First-principles data

Crystal, Symmetry, Method, Result
white P, #2, rVV10, lowest optical phonon at the zone centre (negative if imaginary) 21.33 cm⁻¹
AuGaSiF6, P1, DFT-r2SCAN, net moment 0.01 μB/atom